Calculated properties

According to PBEsol, InGaAsSb (Pmm2, orthorhombic) has a unit-cell volume of 113.6 Å³ and a number of formula units Z of 1.

According to PBE, ordered In0.25Ga0.25Al0.5N (I-4, tetragonal) has a unit-cell volume (16 atoms) of 193.6 Å³ and a volume per atom of 12.10 Å³.

According to PET-OMAD-S (machine-learned potential), TlInSn2Bi2 (Cm, monoclinic) has a unit-cell volume (48 atoms) of 1355 Å³.

According to PBEsol, 6H-zinc sulfide has a unit-cell volume (12 atoms) of 230.4 Å³ and a volume per atom of 19.20 Å³.

At the SevenNet-0 (machine-learned potential) level, SrBiO2Br (P21/m, monoclinic) shows a unit-cell volume of 239.0 Å³ and a number of atoms in the cell of 10.

According to r2SCAN, ordered Ba0.5Sr0.5SiO3 (P21, monoclinic) has a unit-cell volume of 302.4 Å³, a number of atoms in the cell of 20 and a volume per atom of 15.12 Å³.

According to PBEsol, Fe3Co2Pt7 (P-4m2) has a unit-cell volume of 162.8 Å³ and a number of formula units Z of 1.

At the r2SCAN level, Rh3Pb2S2 (R-3m, rhombohedral) shows a unit-cell volume (hexagonal axes) of 399.3 Å³ and a number of atoms in the cell of 21.